film of Ta2O5(111) [C2/c] on Fe(110) [Im-3m] by r2SCAN+rVV10 (remark: an idealized interface; this method failed its lab check) => clamped-ion inverse interface capacitance -3.5 m²/F, clamped-ion EOT penalty -1.2 Å